Computed values

Compound, Space group, System, Functional, Remark, Result
Sc₆MgZnO₂, "Fm-3m, #225", "(110) biaxial strain, ε∥ = +1.6%, ε⊥ = 0", DFT (r2SCAN), -, nearest-neighbor distance averaged over all atoms 2.407 Å; minimum first-shell coordination distance d_min of Zn 3.120 Å; first-shell Zn bond distance (max.) 3.170 Å
bcc Cr, -, -, DFT (PBEsol), -, "near-Fermi-level density of states (DOS, window half-width ≈ 0.2 eV) 0.688 states/eV per atom; mean Fermi velocity ⟨vF⟩ 5.406 10⁵ m/s"
Y₂Te₂S, "Ibam, #72", -, r2SCAN+rVV10, -, E_form -1.9 eV/atom
Ti₂Co₃Ga, "P-3m1, #164", -, DFT (r2SCAN), -, lattice parameter a 4.135 Å; lattice parameter c 10.20 Å; ρ 7.529 g/cm³; nearest-neighbor distance averaged over all atoms 2.496 Å; shortest interatomic contact 2.461 Å
K₃YSc₂S₆, "C2/m, #12", -, DFT (r2SCAN), -, average Bader volume of K 20.6 Å³; average Bader volume of Y 14.3 Å³; average Bader volume of Sc 10.4 Å³; average Bader volume of S 31.8 Å³
Y₄TeS₂, "R-3m, #166", -, r2SCAN+rVV10, -, d ln M/d ln V 0.37; bulk modulus 73.0 GPa
wurtzite MgSe, P63mc, -, r2SCAN and r2SCAN+rVV10, signs depend on the cell's orientation, ionic contribution to the clamped EO tensor element r33 1.31 pm/V; ionic contribution to the clamped EO tensor element r13 -0.48 pm/V; ionic contribution to the clamped EO tensor element r51 -0.41 pm/V
Zr₂FeGa₈, "P4/mmm, #123", -, DFT (r2SCAN), -, plasma energy ħω_p 3.86 eV; rms electron group velocity at EF 4.54 ×10⁵ m/s; product of resistivity and mean free path 16.4 ×10⁻¹⁶ Ω m²; lowest free-carrier plasma energy 3.70 eV; maximum Drude plasma frequency 3.93 eV; product of bulk resistivity and mean free path (ρ0λ) along the optimal axis 15.9 ×10⁻¹⁶ Ω m²
CeIn₃, "Pm-3m, #221", -, DFT (r2SCAN), -, net spin moment 0.0 μB/atom
Ba₂In₄Ga₃Al, "P-4m2, #115", -, DFT (r2SCAN), -, resistivity–mean free path product along the worst axis 65.4 ×10⁻¹⁶ Ω m²
La₇Rh₅, "C2/m, #12", -, DFT (r2SCAN), -, ε′(633 nm) 3.0; imaginary part of the dielectric constant at a wavelength of 633 nm 21
Sn₅Ge₃Si₂, "Cm, #8", -, r2SCAN+SOC, doubtful: it includes the strain energy of another functional's geometry, E_form 0.1 eV/atom
Zr₂Pt₂Se₇Te, "P3m1, #156", +1.5% [1-100] uniaxial strain, r2SCAN+D3(BJ), -, mean ε_trans -0.559 %
Tl4Ni7(PO4)6, Cm, -, r2SCAN+U, -, Curie–Weiss θ -9.4 K
Y₃CuGeSe₇, "P6₃, #173", -, DFT (r2SCAN), -, specific heat capacity at constant volume cV (T = 298 K) 0.299 kJ/(kg K)
LaY4Te6, Cmcm, -, r2SCAN+rVV10, -, plasma energy ħω_p 2.76 eV; rms electron group velocity at EF 4.89 ×10⁵ m/s; product of resistivity and mean free path 33.6 ×10⁻¹⁶ Ω m²; lowest free-carrier plasma energy 1.13 eV; maximum Drude plasma frequency 3.41 eV; product of bulk resistivity and mean free path (ρ0λ) along the optimal axis 23.2 ×10⁻¹⁶ Ω m²
BaDyCuTe₃(130) slab, "Cmcm, #63", "top layer Cu, then Ba", r2SCAN+rVV10, -, "Cu surface-atom displacement along the outward normal, referenced to the slab center -0.64 Å"
BiPS₄, "P2₁/c, #14", -, r2SCAN+rVV10, -, elastic stiffness constant C11 26.3 GPa; elastic stiffness constant C12 12.9 GPa; elastic stiffness constant C13 20.6 GPa; elastic stiffness constant C22 48.4 GPa; elastic stiffness constant C23 9.5 GPa; elastic stiffness constant C33 50.4 GPa
Cu₆ZrWS₈, "F-43m, #216", -, DFT (r2SCAN), -, Fröhlich coupling constant α for electrons 0.349; polaron binding energy E_pol (electron) 12 meV; electron-polaron mass m_pol 2.3 mₑ; Fröhlich polaron coupling constant for holes 0.223; hole polaron binding energy 8.0 meV; hole-polaron mass m_pol 0.96 mₑ
MgZnSSe, "R3m, #160", "(10-10) biaxial strain, ε = -2.4%", PET-OMat-S+D3(BJ) (machine-learned potential), -, average volume per atom 22 Å3/atom
HgCd₃S₄, "P-43m, #215", "S(Hg) defect, at the allowed chemical potentials that minimize its formation energy", r2SCAN+rVV10 with HSE06 band edges, -, E_form (EF at midgap) 2.06 eV
Sn₂Sb₂Te₄S, "P-3m1, #164", -, r2SCAN+rVV10, -, density of states at the Fermi level with spin-orbit coupling 0.001 per eV per atom
Cr₆InP, "Pm-3, #200", -, DFT (PBEsol), -, polycrystalline Poisson's ratio ν (Hill average) 0.279; longitudinal wave velocity of the polycrystalline aggregate 6.697 km/s; vt (polycrystal) 3.708 km/s; elastic-constant Debye temperature TD 535.2 K
low quartz (SiO₂), -, N(O)-N(O) associate, hybrid DFT (HSE06), -, E(-/2-) - E_VBM 4.88 eV; E_CBM - E(-/2-) 2.90 eV